Simulation summary

TiAl in P-6m2, 1 + 1 superlattice / r2SCAN (remark: doubtful) / orientationally averaged unscreened plasma frequency 4.795 eV / ħω_p,ab 5.040 eV / intraband plasma energy for polarisation parallel to the c axis 4.264 eV / direction-averaged ρλ 10.49 10⁻¹⁶ Ω m² / bulk resistivity × MFP, basal plane 10.37 10⁻¹⁶ Ω m² / out-of-plane (c-axis) ρλ product 10.74 10⁻¹⁶ Ω m²
ordered Zr0.75Ti0.25N in No. 65 / PBEsol / E_f -1.89 eV/atom
2H-SiC in No. 186, +2% biaxial strain in the (0001) plane / r2SCAN+D4 / elastic strain energy 15.33 meV/atom / mean biaxial stress (tension positive) 11.76 GPa
CaZnSi in No. 187 / r2SCAN / D_calc 3.46 g/cm^3 / energy relative to competing phases 41 meV/atom / atomization energy per atom 3.23 eV/atom / DOS(EF) 0.36 per eV per atom